Compound	Space group	Theory	Result
Ru2B3	P63/mmc	GGA-PBEsol	volume of the conventional unit cell (10 atoms) 92.31 Å³; volume per atom 9.231 Å³
CuMn4GaSe8	F-43m	r²SCAN	volume of the conventional unit cell 1195 Å³; number of atoms in the cell 56
PbBi4Nb2O11Te	Pmc21	r²SCAN	unit cell volume (Z = 2) 600.8 Å³
Sr2TaP2	Ibam	r²SCAN	unit cell volume 519.2 Å³; number of formula units Z 4
CdClF	P4/nmm	r²SCAN	cell volume (Z = 2) 103.3 Å³
GaAl2Sb3	Cc	PET-OMAD-S (machine-learned potential)	unit cell volume (Z = 4) 694.2 Å³
LaCuTe	P-6m2	r²SCAN	unit-cell volume (3 atoms) 73.80 Å³
AlGa3Te2Se2	P1	HSE06+D3	volume of the conventional unit cell 224.9 Å³; number of formula units Z 1; volume per atom 28.11 Å³
bcc Fe	Im-3m	EAM (force field)	volume of the conventional unit cell 23.54 Å³; number of atoms in the cell 2
Ba4Ge3O10	Cmce	r²SCANh	volume of the conventional unit cell (68 atoms) 961.5 Å³; volume per atom 14.14 Å³
Mo5SiB2	I4/mcm	r²SCAN	unit cell volume 402.2 Å³; number of formula units Z 4; volume per atom 12.57 Å³
Co3Fe	C2/m	SevenNet-0 (machine-learned potential)	cell volume (8 atoms) 88.51 Å³
NbMo2ReS8	P3m1	PBE+D3(BJ)	cell volume 209.4 Å³; number of atoms in the cell 12
CdMgTe2	P3m1	LDA	volume of the unit cell 133.5 Å³; number of formula units Z 1; volume per atom 33.36 Å³
Rb2CoI4	P21/m	r²SCAN+rVV10	unit-cell volume 583.1 Å³; number of formula units Z 2
Rb2MgPu3O12	P-1	r²SCAN+U	cell volume V 307.8 Å³; number of formula units Z 1
MgB2SeS3	Cm	GGA-PBEsol	volume of the unit cell (Z = 2) 245.4 Å³
Hf2ScN	R3m	GGA-PBEsol	conventional cell volume (hexagonal axes, Z = 3) 206.4 Å³
TaNb2S6H3	Cm	r²SCAN+D3(BJ)+SOC	conventional cell volume (Z = 2) 359.5 Å³
ZnCd3Sn2O8	Pm	MACE-MPA-0 (machine-learned potential)	cell volume V 178.6 Å³; number of formula units Z 1
Co2CrS4	Imma	r²SCAN	cell volume V 454.7 Å³; number of formula units Z 4
HfGeO4	Pmmm	PET-OMAD-S (machine-learned potential)	volume of the conventional unit cell (Z = 2) 132.5 Å³
wurtz-stannite AgCd2GaSe4	Pmn21	r²SCAN+D4	unit-cell volume (Z = 2) 424.6 Å³
AuGaCl4	C2/m	rev-vdW-DF2	volume of the conventional unit cell 282.4 Å³; number of atoms in the cell 12
Mg8Ir	I4/mmm	r²SCAN	conventional cell volume 358.9 Å³; number of atoms in the cell 18
Hg3Zn3S2Se4	Cm	HSE	unit cell volume (24 atoms) 601.8 Å³
MnPd2	C2/m	optPBE-vdW	cell volume 181.6 Å³; number of formula units Z 4
LuNbSe4	C2/c	rev-vdW-DF2	volume of the unit cell 577.9 Å³; number of formula units Z 4; volume per atom 24.08 Å³
IrSn2	Fm-3m	GGA-PBEsol	unit cell volume (Z = 4) 255.9 Å³
Hf2ZrAu4Sn4	I-42m	r²SCAN	unit cell volume 530.0 Å³; number of atoms in the cell 22
Hf4Cu3AgGe8	I-42m	GGA-PBEsol	unit cell volume 520.2 Å³; number of atoms in the cell 32
RhPtO2	R-3m	r²SCAN	volume of the conventional unit cell (hexagonal axes) 142.5 Å³; number of formula units Z 3; volume per atom 11.87 Å³